With SCAN+rVV10, we obtain for CdHg3Te4 (space group I-42m) a conventional cell volume of 542.9 Å³, a number of atoms in the cell of 16 and a volume per atom of 33.93 Å³.
With SOGGA, we obtain for InGa2P2Sb (space group Cm) a cell volume (Z = 2) of 288.7 Å³.
Calculations on ZrSn3S7Se (space group Pm) with HSE06+D3 yield a conventional cell volume (12 atoms) of 286.2 Å³ and a volume per atom of 23.85 Å³.
With LDA, we obtain for ordered PbS0.75Te0.25 (space group Amm2) (remark: doubtful) a unit-cell volume of 430.3 Å³ and a number of atoms in the cell of 16.
Calculations on SnSi3Ge4 (space group Cc) with GFN1-xTB (tight binding) yield a conventional cell volume of 771.2 Å³ and a number of formula units Z of 4.
With r²SCAN+rVV10, we obtain for C12H38CuN16O12 (space group P-1) a unit cell volume (Z = 1) of 648.6 Å³ and a volume per atom of 8.210 Å³.
Calculations on GaSi2P (space group R3m) with r²SCAN yield a unit cell volume (hexagonal axes, 12 atoms) of 242.5 Å³ and a volume per atom of 20.21 Å³.
Calculations on Ba2AlRuO6 (space group R-3m) with r²SCAN yield a unit-cell volume (hexagonal axes) of 783.0 Å³ and a number of formula units Z of 6.
Calculations on ordered W0.5Mo0.5S0.5Se1.5 (space group P2/m) with HSE06+D3 yield a unit cell volume of 234.9 Å³, a number of atoms in the cell of 12 and a volume per atom of 19.57 Å³.
Calculations on Ca2LaN2 (space group R-3m) with PET-OMAD-S (machine-learned potential) yield a conventional cell volume (hexagonal axes) of 327.4 Å³ and a number of atoms in the cell of 15.
With PBEsol, we obtain for La2AgP2O (space group C2/m) a cell volume V of 487.8 Å³, a number of formula units Z of 4 and a volume per atom of 20.33 Å³.
With PBEsol, we obtain for Ta4WCr (space group P4/mmm) a unit cell volume (6 atoms) of 97.35 Å³.